First-principles data

Q: What does DFT-r2SCAN give for Bi1 Mg2 N1 (Cmcm)?
A: The volume of the conventional unit cell (16 atoms) is 302.9 Å³ and the volume per atom is 18.93 Å³.

Q: What does DFT (LDA) give for rock-salt HfC (Fm-3m)?
A: The volume of the conventional unit cell is 95.97 Å³, the number of formula units Z is 4 and the volume per atom is 12.00 Å³.

Q: What does DFT-r2SCAN give for Sc4MgSi2 (P4/mmm)?
A: The volume of the conventional unit cell is 142.0 Å³ and the number of formula units Z is 1.

Task: estimate the DFT-r2SCAN result for Ca2 Rh2 Sn3 Zn1 (Cm).
Answer: volume of the conventional unit cell (16 atoms) 342.4 Å³

Task: estimate the r2SCAN+rVV10 result for BaPd5 (P6/mmm).
Answer: volume of the conventional unit cell 114.6 Å³ and number of formula units Z 1

Q: What does revTPSS give for Br1 Na1 O3 (P2_13)?
A: The volume of the conventional unit cell is 311.4 Å³, the number of atoms in the cell is 20 and the volume per atom is 15.57 Å³.

Q: What does DFT (LDA) give for spinel Sn3N4?
A: The volume of the conventional unit cell (56 atoms) is 714.0 Å³.

Q: What does DFT-PBEsol give for LiCd2GaS4 (I-42m)?
A: The volume of the conventional unit cell is 355.4 Å³ and the number of atoms in the cell is 16.

Q: What does optB88-vdW give for C1 Si3 Sn4 (P3m1)?
A: The volume of the conventional unit cell (8 atoms) is 207.8 Å³.

Q: What does DFT (LDA) give for Ca1 Hg1 Si2 Zn1 (I-4m2)?
A: The volume of the conventional unit cell is 189.1 Å³ and the number of formula units Z is 2.

Task: estimate the DFT-r2SCAN result for B7 P4 Sb3 (R3m).
Answer: volume of the conventional unit cell (hexagonal axes, Z = 3) 603.3 Å³ and volume per atom 14.36 Å³

Q: What does PET-OMat-S (machine-learned potential) give for Ag1 Cu3 Mo2 Ni2 (P4mm)?
A: The volume of the conventional unit cell is 106.0 Å³ and the number of formula units Z is 1.

Task: estimate the r2SCANh result for Al1 As1 Hg1 Te1 (Pmm2).
Answer: volume of the conventional unit cell (4 atoms) 114.0 Å³

Task: estimate the DFT-r2SCAN result for A15 Nb3Ge (Pm-3n).
Answer: volume of the conventional unit cell (Z = 2) 136.4 Å³

Q: What does PET-OMAD-S (machine-learned potential) give for Pb1 S2 Sr1 (P4/mmm)?
A: The volume of the conventional unit cell (4 atoms) is 104.8 Å³.

Task: estimate the EAM (force field) result for Fe3 Ni2 Pd2 Pt2 (Cm).
Answer: volume of the conventional unit cell (Z = 2) 227.6 Å³